First-principles data

| crystal | space group | case | functional | remark | result |
|---|---|---|---|---|---|
| C26H18Cl6N2O2 | P-1 | - | r2SCAN+rVV10 | - | electron effective mass mn* (density of states) 14 mₑ; conduction band effective density of states Nc at 300 K 1.3e+21 per cm³; energy distance from the lowest conduction band to the next 0.65 eV; mh 3.5 mₑ; DOS effective mass m*_DOS (holes) 5.4 mₑ; valence band effective density of states Nv at 300 K 3.2e+20 per cm³ |
| YbCuBi | P63mc | electrons | r2SCAN+SOC | The undoped crystal's own electrons and holes change the coefficient by 10 μV/K or more up to 10²¹ per cm³ at 300 K, up to 10²¹ at 600 K and up to 10²¹ at 900 K, and the second set's often at heavier doping and lower temperature too. Those values hang on the overlap, and on giving electrons and holes the same relaxation time. r2SCAN can close a real gap. HSE06 gives these bands no gap | (PF/τ)_max (300 K) 16 ×10¹⁰ W/(m K² s); (PF/τ)_max (600 K) 43 ×10¹⁰ W/(m K² s); (PF/τ)_max (900 K) 63 ×10¹⁰ W/(m K² s) |
| film of MnGa(101) [P4/mmm] on FeF2(101) [P42/mnm] | - | - | r2SCAN+rVV10 | this method failed a lab check: work of separation | work of separation W_sep 1.06 J/m² |
| double perovskite Ba2MnMoO6 | Fm-3m | - | HSE06 | - | calculated lowest direct bandgap 2.27 eV |
| Na3HfF7 | Cm | - | r2SCAN shifted to the HSE06 gap | - | long-wavelength index of refraction 1.41; optical permittivity ε_opt 1.98; real refractive index (589 nm) 1.41; static electronic birefringence 0.005; birefringence at 589 nm 0.005; Abbe value 93 |
| Ti2AgAl | P4/mmm | - | r²SCAN | - | V/N 16.6 A^3/atom |
| Nb3S5 | P1 | - | r2SCAN+SOC | The undoped crystal's own electrons and holes change the coefficient by 10 μV/K or more up to 10²⁰ per cm³ at 300 K, up to 10²⁰ at 600 K and up to 10²¹ at 900 K, and the second set's often at heavier doping and lower temperature too. Those values hang on the overlap, and on giving electrons and holes the same relaxation time. r2SCAN can close a real gap. HSE06 gives these bands no gap | intrinsic conductivity normalised by the relaxation time τ at 300 K 4.7 ×10¹⁸ per Ω m s; intrinsic conductivity normalised by the relaxation time τ at 600 K 8.2 ×10¹⁸ per Ω m s; intrinsic conductivity normalised by the relaxation time τ at 900 K 12 ×10¹⁸ per Ω m s |
| CaSn2Sb2 | R-3m | - | HSE06 | - | calculated band-gap energy (incl. SOC) 0.00 eV |
| euclase (BeAlSiO4(OH)) | - | - | r2SCAN+rVV10 | - | total magnetic moment per atom 0.00 μ_B/atom |
| m-HfO2 | - | complex formed by Hf-site Ca and Hf-site Nb | r²SCAN | - | E_rel (lowest found at r = 4.54 Å, q = -1, zero at the nearest pair) 0.32 eV |
| wolframite InTaO4 | - | - | r²SCAN | - | calculated Eg^dir 4.401 eV |
| Ca3Al2Te6 | R3 | - | HSE06 | - | calculated energy band gap 1.45 eV |
| Ag2ZnIn2S5 | Cm | (0 1 0) facet, Ag2ZnIn2S5-terminated, with Ag2ZnIn2S5 beneath | r²SCAN | - | surface energy σ 0.48 J/m² |
| Cu2GaTe2Se | Cc | - | r2SCAN+rVV10 | - | nearest-neighbour Cu–Se distance 2.39 Å; nearest-neighbour Ga–Se distance 2.47 Å; nearest-neighbour Cu–Te distance 2.52 Å |
| PtIrSe4 | P2/m | - | r2SCAN+rVV10 | - | nearest-neighbour Ir–Se distance 2.47 Å; nearest-neighbour Pt–Se distance 2.51 Å |
| low-temperature Ru2Ge3 | - | Br in an interstitial position | r²SCAN | - | volume occupied by a single inserted Br atom 28.3 Å^3; ΔM_tot of the cell on adding one Br atom 0.00 μ_B |
| Pt8Zr | I4/mmm | - | SG4 | - | V/N 15.4 A^3/atom |
| InGaBi2 | I-42d | - | r2SCAN+rVV10 | - | elongation of the equilibrium crystal habit 1; particle flatness (Wulff model) 1.02; Wulff area ratio A_{hkl}/A_total for the dominant form 47 %; area-averaged γ of the equilibrium crystal shape (ECS) 0.482 J/m²; formation energy of a 5-nanometer particle 0.118 eV/atom; Wulff crystal sphericity 0.94 |
| Sr3CaMn2FeO10 | I4mm | - | HSE06 | - | max. abs. magnetic moment per Fe atom (within atomic spheres) 3.47 μ_B; max. abs. magnetic moment per Mn atom (within atomic spheres) 2.62 μ_B |
| In | P63/mmc | - | r²SCAN | - | spectral width of the hyperbolic regime 0.00 eV; mean imaginary dielectric constant ε₂ due to interband transitions at wavelengths of 800 to 2500 nm 77 |
| Y2Pd3PtGe4 | P-4m2 | - | r²SCAN | - | spectral width of the hyperbolic regime 0.00 eV; mean imaginary dielectric constant ε₂ due to interband transitions at wavelengths of 800 to 2500 nm 30 |
| wurtzite-stannite MgCu2SiS4 | - | Cu-site Re, on 1 of 8 sublattice sites | GGA-PBEsol | doubtful: differences from other cells or methods may come from unequal k-meshes, smearings or other settings | largest on-site spin moment 0.755 μ_B |
| AgScP2S6 | P-31c | - | r2SCAN and r2SCAN+rVV10 | - | highest polar LO phonon frequency 599 cm⁻¹ |
| PdAu2Ga2 | C2/m | - | r²SCAN | - | second-order elastic constant C46 11.0 GPa |